Simulation summary

Calculations on Cs4Sc6CCl13 (I41/amd) with r²SCAN+rVV10 yield a Sc 3d projected DOS at the Fermi level (states/eV per Sc atom) of 1.01, a C 2p projected DOS at the Fermi level (states/eV per C atom) of 0.003 and a Cl 3p projected DOS at the Fermi level (states/eV per Cl atom) of 0.016.

With DFT-r2SCAN, we obtain for PtAu2 (R-3m) a Pt 5d projected DOS at the Fermi level (states/eV per Pt atom) of 0.69 and an Au 5d projected DOS at the Fermi level (states/eV per Au atom) of 0.084.